Computed values

* LaAlP2 [Pnma]: DD-r2SCANH with spin-orbit coupling computed band gap 0.52 eV